DFT results

## YCrBr6 (space group No. 5)
r2SCAN+U+rVV10 shifted to the HSE06 gap results
n_∞: 1.99
optical dielectric constant: 3.97
589 nm refractive index: 2.08
optical birefringence (λ → ∞): 0.044
optical birefringence at 589 nm: 0.053
Abbe no.: 14

## PdS2 (palladium disulfide) (space group No. 14)
r2SCAN+rVV10 shifted to the HSE06 gap results
n_∞: 3.19
optical dielectric constant: 10.2
589 nm refractive index: 3.98
optical birefringence (λ → ∞): 1.019
optical birefringence at 589 nm: 1.828
energy at which direct absorption first reaches 1 per micrometre: 2.01 eV

## Cs4Bi2O5 (space group No. 8)
r2SCAN+rVV10 shifted to the HSE06 gap results
n_∞: 1.87
optical dielectric constant: 3.51
589 nm refractive index: 1.93
optical birefringence (λ → ∞): 0.068
optical birefringence at 589 nm: 0.078
Abbe no.: 20

## Rb3Sr2CaCl9 (space group No. 164)
r2SCAN+rVV10 shifted to the HSE06 gap results
n_∞: 1.59
optical dielectric constant: 2.52
589 nm refractive index: 1.61
optical birefringence (λ → ∞): 0.000
optical birefringence at 589 nm: 0.001
Abbe no.: 46

## Fe7Si2O12 (space group No. 15)
r2SCAN+U shifted to the HSE06 gap results
n_∞: 2.32
optical dielectric constant: 5.36
589 nm refractive index: 1.73
optical birefringence (λ → ∞): 0.211
optical birefringence at 589 nm: 0.496
energy at which direct absorption first reaches 1 per micrometre: 0.91 eV

## Y3MgAlS7 (space group No. 173)
r2SCAN shifted to the HSE06 gap results
n_∞: 2.43
optical dielectric constant: 5.89
589 nm refractive index: 2.54
optical birefringence (λ → ∞): 0.001
optical birefringence at 589 nm: 0.003
Abbe no.: 17

## C20H16Cd2N10O16 (space group P-1)
r2SCAN+rVV10 shifted to the HSE06 gap results
n_∞: 1.88
optical dielectric constant: 3.53
589 nm refractive index: 1.99
optical birefringence (λ → ∞): 0.522
optical birefringence at 589 nm: 0.678
Abbe no.: 7.6

## KIrZnH6 (space group No. 149)
r2SCAN shifted to the HSE06 gap + SOC results
n_∞: 1.92
optical dielectric constant: 3.68
589 nm refractive index: 1.96
optical birefringence (λ → ∞): 0.165
optical birefringence at 589 nm: 0.190
Abbe no.: 28

## TlBi2NpO8 (space group No. 12)
r2SCAN shifted to the HSE06 gap + SOC results
n_∞: 2.61
optical dielectric constant: 6.79
589 nm refractive index: 2.66
optical birefringence (λ → ∞): 0.463
optical birefringence at 589 nm: 0.285
energy at which direct absorption first reaches 1 per micrometre: 1.52 eV

## MgNiCo2O6 (space group No. 2)
r2SCAN+U shifted to the HSE06 gap results
n_∞: 2.51
optical dielectric constant: 6.29
589 nm refractive index: 3.09
optical birefringence (λ → ∞): 0.587
optical birefringence at 589 nm: 1.417
energy at which direct absorption first reaches 1 per micrometre: 2.11 eV

## Sr4HfP4 (space group No. 218)
r2SCAN+rVV10 shifted to the HSE06 gap results
n_∞: 2.68
optical dielectric constant: 7.19
589 nm refractive index: 3.19
energy at which direct absorption first reaches 1 per micrometre: 2.26 eV
computed absorption onset relative to the band gap: 0.01 eV
energy at which direct absorption first reaches 10 per micrometre: 2.44 eV

## RbNa3Ca4Br12 (space group No. 204)
r2SCAN+rVV10 shifted to the HSE06 gap results
n_∞: 1.73
optical dielectric constant: 2.99
589 nm refractive index: 1.76
Abbe no.: 34
energy at which direct absorption first reaches 1 per micrometre: 5.72 eV
computed absorption onset relative to the band gap: 0.04 eV

## La2NiInO6 (space group No. 14)
r2SCAN+U shifted to the HSE06 gap results
n_∞: 2.32
optical dielectric constant: 5.37
589 nm refractive index: 2.64
optical birefringence (λ → ∞): 0.266
optical birefringence at 589 nm: 0.456
energy at which direct absorption first reaches 1 per micrometre: 2.20 eV

## Cu3Fe4(PO4)6 (space group P-1)
r2SCAN+U shifted to the HSE06 gap results
n_∞: 1.81
optical dielectric constant: 3.26
589 nm refractive index: 1.84
optical birefringence (λ → ∞): 0.084
optical birefringence at 589 nm: 0.098
Abbe no.: 29

## K4HoAc3S8 (space group No. 166)
r2SCAN+rVV10 shifted to the HSE06 gap results
n_∞: 2.10
optical dielectric constant: 4.40
589 nm refractive index: 2.19
optical birefringence (λ → ∞): 0.099
optical birefringence at 589 nm: 0.121
Abbe no.: 17

## ludwigite-type Ni2GaO2(BO3)
r2SCAN+U shifted to the HSE06 gap results
n_∞: 1.90
optical dielectric constant: 3.61
589 nm refractive index: 1.93
optical birefringence (λ → ∞): 0.059
optical birefringence at 589 nm: 0.065
Abbe no.: 45

## FrY(SeO4)2 (space group No. 147)
r2SCAN shifted to the HSE06 gap results
n_∞: 1.62
optical dielectric constant: 2.61
589 nm refractive index: 1.63
optical birefringence (λ → ∞): 0.017
optical birefringence at 589 nm: 0.017
Abbe no.: 56

## BiSe2 (bismuth diselenide) (space group No. 12)
r2SCAN shifted to the HSE06 gap + SOC results
n_∞: 4.12
optical dielectric constant: 17.0
589 nm refractive index: 4.60
optical birefringence (λ → ∞): 0.808
optical birefringence at 589 nm: 1.935
energy at which direct absorption first reaches 1 per micrometre: 0.95 eV

## InTiIrO6 (space group P42nm)
r2SCAN shifted to the HSE06 gap results
n_∞: 2.71
optical dielectric constant: 7.37
589 nm refractive index: 3.51
optical birefringence (λ → ∞): 0.016
optical birefringence at 589 nm: 1.046
energy at which direct absorption first reaches 1 per micrometre: 1.69 eV

## C3H10ClNO3 (space group No. 19)
r2SCAN+rVV10 shifted to the HSE06 gap results
n_∞: 1.53
optical dielectric constant: 2.33
589 nm refractive index: 1.54
optical birefringence (λ → ∞): 0.056
optical birefringence at 589 nm: 0.059
Abbe no.: 63

## Na3PdH5 (space group No. 127)
r2SCAN shifted to the HSE06 gap results
n_∞: 1.92
optical dielectric constant: 3.67
589 nm refractive index: 2.00
optical birefringence (λ → ∞): 0.033
optical birefringence at 589 nm: 0.030
Abbe no.: 14

## PdSe2Cl2 (space group C2/m)
r2SCAN+rVV10 shifted to the HSE06 gap results
n_∞: 4.21
optical dielectric constant: 17.8
589 nm refractive index: 2.83
optical birefringence (λ → ∞): 1.889
optical birefringence at 589 nm: 0.534
energy at which direct absorption first reaches 1 per micrometre: 0.67 eV

## Mg2Fe7O12 (space group No. 15)
r2SCAN+U shifted to the HSE06 gap results
n_∞: 2.27
optical dielectric constant: 5.14
589 nm refractive index: 2.21
optical birefringence (λ → ∞): 0.106
optical birefringence at 589 nm: 0.493
energy at which direct absorption first reaches 1 per micrometre: 1.57 eV

## Pb2SeI2 (space group No. 166)
r2SCAN+rVV10 shifted to the HSE06 gap results
n_∞: 2.94
optical dielectric constant: 8.62
589 nm refractive index: 3.41
optical birefringence (λ → ∞): 0.062
optical birefringence at 589 nm: 0.106
energy at which direct absorption first reaches 1 per micrometre: 2.34 eV